Calculated properties

Task: estimate the r2SCAN result for RbLiF₂ (C2/c).
Answer: E_hull 4 meV atom⁻¹, atomisation energy per atom 4.04 eV/atom and theoretical density 3.48 g/cm^3

Q: What does r2SCAN+rVV10 give for Hg₃TiO₂F₆ (R3̄m)?
A: The magnitude of the O quadrupole coupling constant is 10.7 MHz, the highest NQR transition frequency for O is 3.22 MHz, the fluorine electric field gradient (V_zz) is 3.68 ×10²¹ V/m² and the quadrupole asymmetry parameter for fluorine is 0.02.

Q: What does r2SCAN give for SrMnGe (P4/nmm)?
A: The total magnetic moment per atom is 0.00 μB/atom.

Task: estimate the HSE06 result for Na3TiCl7 (Cm).
Answer: calculated energy gap 2.65 eV

Q: What does r2SCAN give for GePN₃ (P2₁) (300 K)?
A: The median MFP of heat-carrying phonons is 380 nm, the median v_g of heat-carrying phonons is 4.7 km/s and the median τ_ph (heat carriers) is 69 ps.

Q: What does r2SCAN shifted to the HSE06 gap give for TlIn₅S₇ (P2₁/m)?
A: The long-wavelength limit of the optical refractive index n_∞ is 2.76, the ion-clamped dielectric constant is 7.63, the real refractive index (589 nm) is 3.05, the birefringence in the long-wavelength limit is 0.055, the optical birefringence at 589 nm is 0.101 and the threshold energy for direct absorption of 1 per micrometer is 1.90 eV.

Task: estimate the r2SCAN result for a randomly mixed alloy of SrZr₀.₅Hf₀.₅O₃ (I4/mcm) (remark: The cell didn't keep the structure that is given, since the atoms of one kind of site moved 0.35 Å together, so its values are those of a distorted form).
Answer: heat of formation -3.62 eV/atom

Q: What does HSE06 with spin–orbit coupling give for Zn2GeSiP4 (I-4)?
A: The S_a (undoped, 900 K) is 246 uV/K.